Crystal, Space group, System, Method, Remark, Formation energy with Fermi level in mid gap [eV]
alpha-quartz GeO2, "P3_121, #152", "Li_i defect, growth conditions most conducive to defect formation", r2SCAN with HSE06 band edges, further charges may be stable, -0.70
Sr5Ge2N6, "C2/c, #15", "Sb_Ge defect, chemical potentials set by the host's decomposition products", r2SCAN with HSE06 band edges, further charges may be stable, 3.05
BiZn2VO6, P-1, "Zn on Bi's site, in the growth that favours it most", r2SCAN with HSE06 band edges, -, 1.41
AgZnGaTe3, "Cm, #8", "Vac_Ga defect, growth conditions most conducive to defect formation", r2SCAN+rVV10 with HSE06 band edges, further charges may be stable, 0.91
Ag2HgSnSe4, Pmn21, "Hg vacancy, in the growth that favours it most", r2SCAN+rVV10 with HSE06 band edges, -, 1.24
Ag3Cu3P2S8, "P1, #1", "Sr_Ag defect, 1a position (0, 0, 0), optimal growth conditions for forming this defect", r2SCAN with HSE06 band edges, further charges may be stable, 1.72
Y4GeTe4, "C2/m, #12", "N_Te defect, Wyckoff 4i, x = 0.4, y = 0, z = 0.6, growth conditions giving the defect its lowest formation energy", r2SCAN+rVV10 with HSE06 band edges, further charges may be stable, 1.68
In3AsSe3, Cm, "Cl on Se's site, site 2a at 0.18 0 0.09, in the growth that favours it most", r2SCAN+rVV10 with HSE06 band edges, -, 0.09
breyite (CaSiO3), "P-1, #2", "Li_Ca defect, Wyckoff 2i, x = 0.41, y = 0.77, z = 0.35, growth conditions giving the defect its lowest formation energy", r2SCAN with HSE06 band edges, -, 0.21
La2(SeO3)3, "Pnma, #62", "Zr_La defect, growth conditions most conducive to defect formation", r2SCAN with HSE06 band edges, -, 2.18
ordered Mg0.25Zn0.75S, "I-42m, #121", "F_S defect, growth conditions most conducive to defect formation", r2SCAN with HSE06 band edges, further charges may be stable, 1.54
CsAgCl2, "Cmcm, #63", "H_i defect, growth conditions most conducive to defect formation", r2SCAN+rVV10 with HSE06 band edges, further charges may be stable, 2.11
zuktamrurite (FeP2), -, "Vac_P defect, growth conditions most conducive to defect formation", r2SCAN with HSE06 band edges, -, 2.99
MgPSeS2, C2/m, "O on S's site, in the growth that favours it most", r2SCAN+rVV10 with HSE06 band edges, further charges may be stable, 0.78
Sb2O3, "Pccn, #56", "Mg_Sb defect, growth conditions most conducive to defect formation", r2SCAN with HSE06 band edges, further charges may be stable, 1.23
IrF3, "R-3c, #167", "O_F defect, growth conditions most conducive to defect formation", r2SCAN with HSE06 band edges, -, 0.18